{"formula": "tetragonal ZnRh2Ni", "sg": "P4/mmm", "xc": "DFT (r2SCAN)", "ratio of absorption cross-section to particle volume for a small sphere suspended in water at wavelengths of 400 to 700 nm [μm²/μm³]": 14, "ratio of absorption cross-section to particle volume for a small sphere suspended in water at wavelengths of 700 to 1350 nm [μm²/μm³]": 3.1}
{"formula": "TaNb3Zn8", "sg": "P3m1", "xc": "DFT (r2SCAN)", "Ta 5d projected DOS at the Fermi level (states/eV per Ta atom)": 0.77, "Nb 4d projected DOS at the Fermi level (states/eV per Nb atom)": 0.80, "Zn 3d projected DOS at the Fermi level (states/eV per Zn atom)": 0.012}